compound  space group  system  functional  remark  result  experiment
amorphous Zn46In26Zr15Ga13 oxide  -  -  r2SCAN+rVV10  a learned potential made the glass  vibrational entropy (300 K) 2.66 k_B per atom; ZPE 61.3 meV/atom  -
GaRuSbO6  #102  -  r²SCAN  -  S_vib(50 K) 4.5 J/(mol K); S_vib(100 K) 26.1 J/(mol K); S_vib(200 K) 85.5 J/(mol K); S_vib(298 K) 142.2 J/(mol K); S_vib(600 K) 271.8 J/(mol K); S_vib(1000 K) 379.8 J/(mol K)  -
SmPd2As2  #139  -  r²SCAN  -  energy above the hull (EAH) 57 meV/atom; density of states at the Fermi level 0.27 per eV per atom; γ_band 3.20 mJ/(mol K²); ρ 9.08 g/cm³  -
WRu4  I4/m  -  PBEsol+DMFT  -  Sommerfeld coefficient γ 14.465 mJ/(mol K²)  -
mercuric telluride (HgTe)  #154  -  GGA-PBEsol  -  softest optical mode frequency at q = 0 (negative if unstable) 20.66 cm-1; isotropically averaged linear thermal expansion coefficient (TEC) at 300 K 22.89 ppm/K; CTE perpendicular to c at 300 K 25.11 ppm/K; linear thermal expansion coefficient parallel to the c axis at 300 K 18.43 ppm/K; mode-averaged Grüneisen parameter at T = 300 K 1.561; C_P(T = 300 K) 50.66 J/(mol K)  HgTe (F-43m): linear thermal expansion coefficient = 4 10⁻⁶/K, linear thermal expansion coefficient = 4.6 10⁻⁶/K (300 K), Grüneisen parameter = -1.2 (limit T to 0 K, from thermal data), heat capacity = 53.8 J/(mol K) (300 K); HgTe (zincblende, F-43m): linear thermal expansion coefficient = 4 10⁻⁶/K (300 K)
CaTi2O5  #59  -  r²SCAN  -  molar heat capacity at constant volume at 50 K 16.0 J/(mol K); molar heat capacity at constant volume at 100 K 56.8 J/(mol K); molar heat capacity at constant volume at 200 K 116.0 J/(mol K); molar heat capacity at constant volume at 298 K 148.0 J/(mol K); molar heat capacity at constant volume at 600 K 182.4 J/(mol K); molar heat capacity at constant volume at 1000 K 192.8 J/(mol K)  -
Ba4RhO2  #63  -  r2SCAN+rVV10  -  energy above the hull (EAH) 92 meV/atom; atomization energy per atom 4.52 eV atom⁻¹; density of states at the Fermi level 0.41 per eV per atom; γ_band 6.79 mJ/(mol K²); ρ 6.30 g/cm³  -
Ca5Ag2Ga  I4/mcm  -  r²SCAN  -  energy above the hull (EAH) 0.0 meV/atom; atomization energy per atom 2.69 eV atom⁻¹; density of states at the Fermi level 0.61 per eV per atom; γ_band 11.60 mJ/(mol K²); ρ 3.45 g/cm³  -
MnNiP6  #12  -  r²SCAN  -  energy above the hull (EAH) 41 meV/atom; atomization energy per atom 3.86 eV atom⁻¹; density of states at the Fermi level 0.19 per eV per atom; γ_band 3.60 mJ/(mol K²); ρ 4.17 g/cm³  -
SrSbF5  #14  -  r²SCAN  -  S_vib(50 K) 30.1 J/(mol K); S_vib(100 K) 77.0 J/(mol K); S_vib(200 K) 156.1 J/(mol K); S_vib(298 K) 214.2 J/(mol K); S_vib(600 K) 327.6 J/(mol K); S_vib(1000 K) 415.1 J/(mol K)  -
RhPt12In3  #123  -  r²SCAN  -  energy above the hull (EAH) 10 meV/atom; atomization energy per atom 5.37 eV atom⁻¹; density of states at the Fermi level 0.81 per eV per atom; γ_band 30.6 mJ/(mol K²); ρ 18.21 g/cm³; formation energy per atom including spin-orbit coupling -0.297 eV atom⁻¹  -
HfGa3Al2  Cmmm  -  r²SCAN  -  energy above the hull (EAH) 125 meV/atom; atomization energy per atom 3.85 eV atom⁻¹; density of states at the Fermi level 0.40 per eV per atom; γ_band 5.70 mJ/(mol K²); ρ 7.31 g/cm³; formation energy per atom including spin-orbit coupling -0.175 eV atom⁻¹  -
La5FeAg2  #55  -  PBEsol+DMFT  -  Sommerfeld coefficient γ 23.248 mJ/(mol K²)  -
Ta2VRu  #225  -  r²SCAN  -  energy above the hull (EAH) 33 meV/atom; atomization energy per atom 7.04 eV atom⁻¹; density of states at the Fermi level 0.47 per eV per atom; γ_band 4.44 mJ/(mol K²); ρ 13.67 g/cm³; formation energy per atom including spin-orbit coupling -0.332 eV atom⁻¹  -
rhombohedral BTO (BaTiO3)  #160  at 16 GPa  GGA-PBEsol  -  softest optical mode frequency at q = 0 (negative if unstable) 134.7 cm-1; isotropically averaged linear thermal expansion coefficient (TEC) at 300 K 7.174 ppm/K; CTE perpendicular to c at 300 K 7.170 ppm/K; linear thermal expansion coefficient parallel to the c axis at 300 K 7.181 ppm/K; mode-averaged Grüneisen parameter at T = 300 K 1.910; C_P(T = 300 K) 99.20 J/(mol K)  BaTiO3 (P4mm) at ambient pressure: linear thermal expansion coefficient = 10 10⁻⁶/K (typical commercial ceramic), linear thermal expansion coefficient = 6.4 10⁻⁶/K (along c), heat capacity = 102.5 J/(mol K) (298 K); BaTiO3 (tetragonal perovskite, P4mm) at ambient pressure: Grüneisen parameter = 1 (293 K); BaTiO3 (tetragonal, P4mm) at ambient pressure: linear thermal expansion coefficient = 15.7 10⁻⁶/K (single crystal, in the basal plane, 293 K)
B27-titanium monoboride (TiB)  -  -  r²SCAN  -  isotropically averaged linear thermal expansion coefficient (TEC) at 300 K 5.777 ppm/K; mode-averaged Grüneisen parameter at T = 300 K 1.327; C_P(T = 300 K) 36.08 J/(mol K); absolute entropy at 298.15 K 27.48 J/(mol K)  linear thermal expansion coefficient = 8.6 10⁻⁶/K, standard entropy = 30 J/(mol K) (298 K)
Fe4ZnGe  #12  -  r²SCAN  -  energy above the hull (EAH) 43 meV/atom; atomization energy per atom 4.02 eV atom⁻¹; density of states at the Fermi level 0.29 per eV per atom; γ_band 4.08 mJ/(mol K²); ρ 8.14 g/cm³  -
TaCl4F  #82  -  r2SCAN+rVV10  -  S_vib(50 K) 37.8 J/(mol K); S_vib(100 K) 84.6 J/(mol K); S_vib(200 K) 156.6 J/(mol K); S_vib(298 K) 208.2 J/(mol K); S_vib(600 K) 306.6 J/(mol K); S_vib(1000 K) 381.6 J/(mol K)  -
Sr3BiN  #194  -  r2SCAN+rVV10  -  S_vib(50 K) 35.0 J/(mol K); S_vib(100 K) 83.5 J/(mol K); S_vib(200 K) 151.5 J/(mol K); S_vib(298 K) 196.5 J/(mol K); S_vib(600 K) 280.5 J/(mol K); S_vib(1000 K) 343.5 J/(mol K)  -
CaZn2Te3  #9  -  r2SCAN+rVV10, harmonic, at constant volume  -  r²SCAN-calculated harmonic lattice heat capacity C_v at 298 K 144.6 J/(mol K)  -
CaRh2P2  #139  -  r²SCAN  -  S_vib(50 K) 8.0 J/(mol K); S_vib(100 K) 36.5 J/(mol K); S_vib(200 K) 94.5 J/(mol K); S_vib(298 K) 137.5 J/(mol K); S_vib(600 K) 220.5 J/(mol K); S_vib(1000 K) 283.0 J/(mol K)  -
Mg4InBi  #123  -  r²SCAN  -  energy above the hull (EAH) 13 meV/atom; atomization energy per atom 2.11 eV atom⁻¹; density of states at the Fermi level 0.08 per eV per atom; γ_band 1.08 mJ/(mol K²); ρ 4.35 g/cm³; formation energy per atom including spin-orbit coupling -0.180 eV atom⁻¹  -
Nd2CuO4  I4/mmm  at 1.5 GPa  PBEsol+DMFT  -  Sommerfeld coefficient γ 3.024 mJ/(mol K²)  -
Zr5TiSi4  P4/m  -  PBEsol+DMFT  -  Sommerfeld coefficient γ 21.11 mJ/(mol K²)  -
Al4P2AsSb  I-4  -  PET-OMAD-S (machine-learned potential)  -  softest optical mode frequency at q = 0 (negative if unstable) 90.14 cm-1; isotropically averaged linear thermal expansion coefficient (TEC) at 300 K 3.377 ppm/K; mode-averaged Grüneisen parameter at T = 300 K 0.449; C_P(T = 300 K) 173.36 J/(mol K); absolute entropy at 298.15 K 208.16 J/(mol K)  -
SrMgPdSn2  #129  -  r²SCAN  -  energy above the hull (EAH) 8 meV/atom; atomization energy per atom 3.48 eV atom⁻¹; density of states at the Fermi level 0.39 per eV per atom; γ_band 4.65 mJ/(mol K²); ρ 5.96 g/cm³; formation energy per atom including spin-orbit coupling -0.649 eV atom⁻¹  -
La6SnSb  #123  -  r²SCAN  -  energy above the hull (EAH) 45 meV/atom; atomization energy per atom 4.31 eV atom⁻¹; density of states at the Fermi level 1.28 per eV per atom; γ_band 24.16 mJ/(mol K²); ρ 7.00 g/cm³; formation energy per atom including spin-orbit coupling -0.637 eV atom⁻¹  -
LaCo2SiC  #63  -  r²SCAN  -  energy above the hull (EAH) 76 meV/atom; atomization energy per atom 5.51 eV atom⁻¹; density of states at the Fermi level 0.34 per eV per atom; γ_band 4.00 mJ/(mol K²); ρ 6.93 g/cm³  -
Mg2Zn17  #166  -  r²SCAN  -  energy above the hull (EAH) 39 meV/atom; atomization energy per atom 1.51 eV atom⁻¹; density of states at the Fermi level 0.26 per eV per atom; γ_band 11.6 mJ/(mol K²); ρ 6.66 g/cm³  -
VMnGa2  #216  -  PBEsol+DMFT  -  Sommerfeld coefficient γ 0.960 mJ/(mol K²)  -
Ca3La3Si4  #38  -  r²SCAN  -  energy above the hull (EAH) 27 meV/atom; atomization energy per atom 4.36 eV atom⁻¹; density of states at the Fermi level 0.45 per eV per atom; γ_band 10.5 mJ/(mol K²); ρ 3.94 g/cm³  -
TiSbS4  #10  -  r2SCAN+rVV10  -  energy above the hull (EAH) 54 meV/atom; atomization energy per atom 4.18 eV atom⁻¹; density of states at the Fermi level 0.39 per eV per atom; γ_band 5.52 mJ/(mol K²); ρ 3.80 g/cm³; formation energy per atom including spin-orbit coupling -0.840 eV atom⁻¹  -